DFT results

Q: What does r2SCAN+rVV10 give for Au<sub>2</sub>BaGeSe<sub>4</sub> in I222, orthorhombic?
A: The net magnetic moment is 0.00 μB/formula unit.

Q: What does PBE give for PtNa<sub>2</sub>As<sub>2</sub> in Cmcm, orthorhombic?
A: The net magnetic moment is 0.00 μB/formula unit.

Q: What does r2SCAN+D4 give for Sb3AsTe6 in Cm?
A: The net magnetic moment is 0.00 μB/formula unit.

Q: What does LDA give for B1 NdS (remark: other calculations of this phase find no net moment)?
A: The net magnetic moment is 3.78 μB/formula unit.

Task: estimate the r2SCAN result for tetragonal Ruddlesden–Popper Ni<sub>3</sub>La<sub>4</sub>O<sub>10</sub> (remark: the magnetic order is undecided).
Answer: net magnetic moment 0.90 μB/formula unit

Task: estimate the HSE06 result for VKCsF<sub>2</sub>Br<sub>4</sub> in I-4m2, tetragonal (remark: another spin order may be lower).
Answer: net magnetic moment 1.00 μB/formula unit

Q: What does mBEEF give for Sr2CoPd3Ga4 in P-4m2 (remark: another spin order may be lower)?
A: The net magnetic moment is 1.62 μB/formula unit.

Task: estimate the r2SCAN+rVV10 result for γ-Sn<sub>2</sub>Bi<sub>2</sub>O<sub>7</sub>.
Answer: net magnetic moment 0.00 μB/formula unit

Q: What does r2SCAN give for AlBe<sub>12</sub>B<sub>6</sub> in C2/m, monoclinic?
A: The net magnetic moment is 0.00 μB/formula unit.

Q: What does r2SCAN give for Co4Ni3Cu in P-6m2?
A: The net magnetic moment is 9.5 μB/formula unit.

Q: What does r2SCAN+U give for MnTiO3 in Pnma?
A: The net magnetic moment is 0.00 μB/formula unit.

Q: What does r2SCAN give for LuTlO<sub>2</sub> in R-3m, rhombohedral?
A: The net magnetic moment is 0.00 μB/formula unit.

Task: estimate the r2SCAN result for Sc3SiN2 in P63/mmc.
Answer: net magnetic moment 0.00 μB/formula unit

Q: What does r2SCANh give for ZnMg<sub>3</sub>O<sub>4</sub> in C2/m, monoclinic?
A: The net magnetic moment is 0.00 μB/formula unit.

Q: What does r2SCAN+rVV10 give for TcCu<sub>2</sub>OCl<sub>4</sub> in P4/m, tetragonal?
A: The net magnetic moment is 0.50 μB/formula unit.

Q: What does r2SCAN give for CoTaHf in P4/mbm, tetragonal?
A: The net magnetic moment is 0.00 μB/formula unit.

Task: estimate the r2SCAN result for Mn<sub>2</sub>Cs<sub>4</sub>O<sub>5</sub> in Cm, monoclinic (remark: another spin order may be lower).
Answer: net magnetic moment 8.00 μB/formula unit

Task: estimate the r2SCAN result for Ni<sub>20</sub>Mg<sub>2</sub>B<sub>7</sub> in Fm-3m, cubic.
Answer: net magnetic moment 0.00 μB/formula unit

Task: estimate the HSE06 result for YTlO<sub>3</sub> in Ibca, orthorhombic.
Answer: net magnetic moment 0.00 μB/formula unit

Q: What does TPSS give for CoFe<sub>3</sub> in Cmmm, orthorhombic?
A: The net magnetic moment is 8.70 μB/formula unit.

Task: estimate the r2SCAN result for CaPdInPb in Cmc21.
Answer: net magnetic moment 0.00 μB/formula unit

Q: What does r2SCAN give for MoErC<sub>2</sub> in Pnma, orthorhombic (remark: 4f moments left out)?
A: The net magnetic moment is 0.00 μB/formula unit.

Q: What does HSE06 give for MnRb<sub>2</sub>BrCl<sub>6</sub> in C2/m, monoclinic (remark: the magnetic order is undecided)?
A: The net magnetic moment is 0.00 μB/formula unit.

Task: estimate the r2SCAN result for ScYO<sub>3</sub> in P6<sub>3</sub>cm, hexagonal.
Answer: net magnetic moment 0.00 μB/formula unit

Task: estimate the r2SCAN result for CdMgHo in P-62m, hexagonal (remark: 4f moments left out).
Answer: net magnetic moment 0.00 μB/formula unit

Q: What does r2SCAN+rVV10 give for RbHgI3 in Ama2?
A: The net magnetic moment is 0.00 μB/formula unit.

Q: What does r2SCAN+D4 give for CH<sub>3</sub>PCl<sub>3</sub> in Cm, monoclinic?
A: The net magnetic moment is 0.00 μB/formula unit.

Q: What does r2SCAN+rVV10 give for Tl2UPuS4 in P2/m?
A: The net magnetic moment is 0.00 μB/formula unit.

Task: estimate the PBEsol result for Fe<sub>8</sub>Zr<sub>2</sub>SiGe<sub>3</sub> in Amm2, orthorhombic (remark: another spin order may be lower).
Answer: net magnetic moment 7.04 μB/formula unit

Task: estimate the PBE result for CuScGe in P6<sub>3</sub>mc, hexagonal.
Answer: net magnetic moment 0.00 μB/formula unit

Q: What does r2SCAN give for AgCaAsO<sub>4</sub> in Cmcm, orthorhombic?
A: The net magnetic moment is 0.00 μB/formula unit.

Task: estimate the r2SCAN+rVV10 result for Al<sub>4</sub>ScLa in R-3m, rhombohedral.
Answer: net magnetic moment 0.00 μB/formula unit